We ran DFT (r2SCAN) on monoclinic Pt8Si2B (C2/m, No. 12) and found that its field gradient Vzz (Si) is -0.98 ×10²¹ V/m², its field gradient's asymmetry (Si) is 0.11, its field gradient Vzz (B) is -0.67 ×10²¹ V/m², its field gradient's asymmetry (B) is 0.52, its quadrupole coupling size (B) is 0.660 MHz and its highest NQR line (B) is 0.345 MHz. We ran r2SCAN+rVV10 on rhombohedral Ti3IrSe8 (R-3m, No. 166) and found that its field gradient Vzz (Ti) is -3.15 ×10²¹ V/m², its field gradient's asymmetry (Ti) is 0.65, its quadrupole coupling size (Ti) is 18.8 MHz and its highest NQR line (Ti) is 3.85 MHz.